DFT results

r2SCAN run on amorphous Zr₀.₆₉W₀.₁₉B₀.₀₇P₀.₀₅ (remark: a learned potential made the glass; this method failed its lab check) finished: total thermal conductivity (100 K) = 1.89 W/(m K), total thermal conductivity (150 K) = 2.69 W/(m K), total thermal conductivity (200 K) = 3.45 W/(m K), total thermal conductivity (250 K) = 4.22 W/(m K), total thermal conductivity (400 K) = 6.52 W/(m K), total thermal conductivity (500 K) = 8.07 W/(m K)
r2SCAN run on rhombohedral ScO in R-3m finished: plasma frequency = 1.73 eV, rms Fermi velocity = 3.16 ×10⁵ m/s, resistivity times mean free path = 56.8 ×10⁻¹⁶ Ω m², lowest plasma frequency = 0.70 eV, highest plasma frequency = 2.06 eV, resistivity times mean free path along best axis = 41.0 ×10⁻¹⁶ Ω m²
r2SCAN + spin-orbit coupling run on orthorhombic YCuS₂ in Pnma finished: undoped conductivity over relaxation time (900 K) = 9e-05 ×10¹⁸ per Ω m s
r2SCAN run on Mn2NiPt8 in C2/m finished: states at the Fermi level = 0.80 per eV per atom
HSE06 + spin-orbit coupling run on orthorhombic MgHg₂Te₃ in Cmc2₁, electrons as charge carriers finished: Seebeck coefficient at 300 K (doping 1e+18 per cm³) = -184 μV/K, Seebeck coefficient at 300 K (doping 1e+19 per cm³) = -59 μV/K
HSE06 run on monoclinic Sr₆Si₂O in P2₁/c, (001)-oriented surface, terminated by a half layer of O, with 2 Sr beneath, from the bulk band edges finished: surface ionization energy = 2.65 eV
r2SCAN run on Ag4Au4Ga in I4/mmm finished: field gradient Vzz (Ag) = -2.52 ×10²¹ V/m², field gradient's asymmetry (Ag) = 0.85, field gradient Vzz (Ga) = 1.60 ×10²¹ V/m², field gradient's asymmetry (Ga) = 0.00, quadrupole coupling size (Ga) = 6.63 MHz, highest NQR line (Ga) = 3.32 MHz
HSE06 run on trigonal Mg₂ZnSb₂ in P3m1, (01-11)-oriented surface, Sb-terminated, with Mg beneath, from the bulk band edges finished: surface electron affinity = 4.44 eV
r2SCAN+rVV10, against HSE06's band edges run on Sn2TeI2 in R-3m, interstitial H finished: defect's donor level, below the conduction-band bottom = 0.98 eV, defect's acceptor level, above the valence-band top = 0.26 eV, defect's deepest level, from the nearer band edge = 0.26 eV, formation energy of interstitial H⁺ at the valence-band top = 1.58 eV
r2SCAN+U shifted to the HSE06 gap run on LiFeGaF6 in P42nm finished: refractive index at long wavelengths = 1.49, electronic permittivity = 2.21, refractive index at 589 nm = 1.50, birefringence at long wavelengths = 0.019, birefringence at 589 nm = 0.019, Abbe number = 78
r2SCAN+rVV10 with HSE06 band edges run on monoclinic BaGa₂As₂ in P2₁/c, Ge-on-As substitution (Ge_As), on the 4e position, fractional coordinates 0.24, 0.68, 0.05 finished: transition level above valence band (0/-1) = 0.24 eV, transition level below conduction band (0/-1) = 1.49 eV
r2SCAN run on monoclinic La(SO₄)Cl in P2₁/c, (010)-oriented surface, La-terminated, with O beneath finished: surface energy = 0.57 J/m2
r2SCANh run on tetragonal Ag₁₆Cu₈P₇NS₃₂ in I-4 finished: computed band gap with spin-orbit coupling = 1.48 eV, density = 4.60 g/cm³, energy above competing phases = 64 meV/atom
r2SCAN run on Ti4GaAl3 in Pmmm finished: elastic constant (C11) = 189 GPa, elastic constant (C12) = 85.3 GPa, elastic constant (C13) = 87.0 GPa, elastic constant (C22) = 168 GPa, elastic constant (C23) = 81.4 GPa, elastic constant (C33) = 189 GPa
r2SCAN run on hexagonal Hf₃GeC₂ in P6₃/mmc, (10-11)-oriented surface finished: surface energy = 2.23 J/m2
r2SCAN run on Ca3Ni4Ga2 in C2/m finished: field gradient Vzz (Ga) = 10.5 ×10²¹ V/m², field gradient's asymmetry (Ga) = 0.27, quadrupole coupling size (Ga) = 43.3 MHz, highest NQR line (Ga) = 21.9 MHz